Simulation summary

r²SCAN+rVV10 with HSE06 band edges run on monoclinic germanium phosphide, oxygen on the phosphorus site, 4i site at (0.34, 0, 0.32), under the growth conditions most favorable for the defect (remark: further charges may be stable) finished: E_form at the VBM (q = +1) = 1.94 eV, E_form at the VBM (q = 0) = 2.24 eV, E_form at the VBM (q = -1) = 2.50 eV